Computed values

Task: estimate the r2SCAN+rVV10 with HSE06 band edges result for R3c BaB2O4 (11-20)/P6_3/mmc InSe (0001).
Answer: VBO (BaB2O4 relative to InSe) -1.07 eV and CBO (BaB2O4 relative to InSe) 4.53 eV

Q: What does r2SCAN+rVV10 with HSE06 band edges give for I-42m Cu2CdSnTe4 (001)/F-43m GaN (100)?
A: The VBO (Cu2CdSnTe4 relative to GaN) is 2.37 eV and the CBO (Cu2CdSnTe4 relative to GaN) is -0.12 eV.